First-principles data

| Crystal | Space group | Method | Remark | Result |
|---|---|---|---|---|
| LiH | Fm-3m | LDA | - | conventional cell volume 59.79 Å³; number of atoms in the cell 8; volume per atom 7.473 Å³ |
| Co9Se8 | Fm-3m | PBEsol | - | unit cell volume (68 atoms) 1048 Å³ |
| RuNiGa$_{2}$ | P4/mmm | LDA | - | conventional cell volume 49.50 Å³; number of formula units Z 1 |
| HfSi2O6 | C2/c | r2SCAN | - | cell volume 456.1 Å³; number of formula units Z 4; volume per atom 12.67 Å³ |
| In5AlP4As2 | P3m1 | GFN1-xTB (tight binding) | - | unit cell volume (12 atoms) 309.9 Å³ |
| InGaSe$_{2}$Te | Cm | optPBE-vdW | - | conventional cell volume (20 atoms) 593.0 Å³; volume per atom 29.65 Å³ |
| NaCdBi | F$\bar{4}$3m | r2SCAN | - | unit cell volume (Z = 4) 357.2 Å³; volume per atom 29.77 Å³ |
| Ba$_{2}$HfSiO$_{6}$ | Fm$\bar{3}$m | PBE0 | - | conventional cell volume (Z = 4) 494.0 Å³ |
| Pb$_{2}$SnTiO$_{6}$ | I4/m | r2SCAN | - | volume of the conventional unit cell 257.3 Å³; number of formula units Z 2; volume per atom 12.86 Å³ |
| YPt$_{5}$Al$_{2}$ | I4/mmm | r2SCAN | - | cell volume (Z = 2) 252.6 Å³ |
| CoSb3Se3S5 | Cm | r²SCAN+rVV10 | doubtful: the cells may differ in a second way, such as a distortion that only some of them made, so their differences needn't come from the stated change | conventional cell volume 552.8 Å³; number of atoms in the cell 24 |
| triclinic ScGaMgSe₂STe | P1 | PBEsol | - | volume of the conventional unit cell (7 atoms) 191.3 Å³ |